Simulation summary

[HSE06] Ca2GaAl [Cmcm], In substituting for Al, 1 in 8 (remark: doubtful: it includes the strain energy of another functional's geometry): ΔE_sub = -0.23 eV